Computed values

formula	space group	method	result
La<sub>2</sub>BiTe (lanthanum bismuth telluride)	I4<sub>1</sub>/amd, #141	r2SCAN+rVV10	cell volume (Z = 4) 560.6 Å³
Mn2FeP12	P-1	DFT (PBE)	cell volume 442.2 Å³; number of atoms in the cell 30; volume per atom 14.74 Å³
HgPb<sub>2</sub>SSe<sub>2</sub>	Cmc2<sub>1</sub>, #36	SevenNet-l3i5 (machine-learned potential)	cell volume 695.2 Å³; number of formula units Z 4
intermetallic FeCo<sub>5</sub>Ga<sub>4</sub>	P4/mmm, #123	DFT (r2SCAN)	cell volume 116.4 Å³; number of formula units Z 1; volume per atom 11.64 Å³